Computed values

crystal	symmetry	system	functional	result
Mo4SiCN2	Pmm2	-	DFT (PBEsol)	lowest zone-center optical phonon frequency (negative if imaginary) 151.8 cm-1; electron-phonon coupling constant λ 0.498; mean free path of electrons at 300 K 4.889 nm
In3Ga2Al2Sb7	R3m	-	r2SCAN meta-GGA	lowest zone-center optical phonon frequency (negative if imaginary) 23.99 cm-1
SiAs	I4mm	on the lattice of GeAs	PET-OMat-S (machine-learned potential)	lowest zone-center optical phonon frequency (negative if imaginary) 164.5 cm-1
trigonal F₆NbZn	#149	at 20 GPa	SevenNet-l3i5 (machine-learned potential)	lowest zone-center optical phonon frequency (negative if imaginary) 63.28 cm-1
orthorhombic AgLaO₃	#40	on the lattice of LaCuO3	r2SCAN meta-GGA	lowest zone-center optical phonon frequency (negative if imaginary) 104.3 cm-1
trigonal Pb₂Se₂SnTe	#164	+3% biaxial strain in the (10-10) plane	rev-vdW-DF2	lowest zone-center optical phonon frequency (negative if imaginary) -49.25 cm-1
monoclinic CdMg₂Te₄Zn	#6	+2.4% biaxial strain in the (001) plane, other dimensions held	DFT (PBEsol)	lowest zone-center optical phonon frequency (negative if imaginary) 35.45 cm-1
tetragonal AgInSe₂	-	+1.5% biaxial strain in the (110) plane	r2SCAN meta-GGA	lowest zone-center optical phonon frequency (negative if imaginary) 26.54 cm-1
HCdOF	Pnma	-	r2SCAN meta-GGA	lowest zone-center optical phonon frequency (negative if imaginary) 43.07 cm-1
rhombohedral AlAsPTl	#160	-	SG4	lowest zone-center optical phonon frequency (negative if imaginary) 45.79 cm-1
tetragonal HfNNb₂	#129	-	PET-OMat-S (machine-learned potential)	lowest zone-center optical phonon frequency (negative if imaginary) 67.56 cm-1
InGaSeTe	P3m1	-	DFT-LDA	lowest zone-center optical phonon frequency (negative if imaginary) 17.77 cm-1
rhombohedral BeCd₂Te₄Zn	#160	-	r2SCAN meta-GGA	lowest zone-center optical phonon frequency (negative if imaginary) 24.74 cm-1; in-plane (⊥ c) lattice thermal conductivity at 300 K 4.458 W/m·K
tetragonal HfO₄V	#129	-	SevenNet-0 (machine-learned potential)	lowest zone-center optical phonon frequency (negative if imaginary) -161.6 cm-1
tetragonal Al₂Cu₄HfZn	#123	-	MACE-MPA-0 (machine-learned potential)	lowest zone-center optical phonon frequency (negative if imaginary) 69.55 cm-1
γ′-AlNi₃	#221	-1% uniaxial strain along [001]	PET-OMat-S (machine-learned potential)	lowest zone-center optical phonon frequency (negative if imaginary) 205.1 cm-1
wurtzite SiGe	P63mc	at 2 GPa	Tersoff (force field)	lowest zone-center optical phonon frequency (negative if imaginary) 126.2 cm-1
Rb2CAs2	C2/m	-	PET-OMat-S (machine-learned potential)	lowest zone-center optical phonon frequency (negative if imaginary) 14.87 cm-1
orthorhombic Cd₃STe₂	#44	-3% biaxial strain in the (001) plane, other dimensions held	PET-OMAD-S+D3(BJ) (machine-learned potential)	lowest zone-center optical phonon frequency (negative if imaginary) 14.53 cm-1
trigonal Al₂Mg₂S₂Se₃	#164	-4.5% uniaxial strain along [1-100]	HSE06+D3	lowest zone-center optical phonon frequency (negative if imaginary) 33.66 cm-1
tetragonal AlNi₆Zr	#123	-1.5% biaxial strain in the (110) plane	r2SCAN meta-GGA	lowest zone-center optical phonon frequency (negative if imaginary) 143.2 cm-1
orthorhombic CuScSe₂	#25	at 0.5 GPa	rVV10	lowest zone-center optical phonon frequency (negative if imaginary) 109.5 cm-1
monoclinic CuLi₅O₄	#12	-0.5% biaxial strain in the (100) plane	r2SCAN meta-GGA	lowest zone-center optical phonon frequency (negative if imaginary) 253.2 cm-1
hexagonal GaInO₇Zn₄	#194	-	DFT (PBEsol)	lowest zone-center optical phonon frequency (negative if imaginary) 25.09 cm-1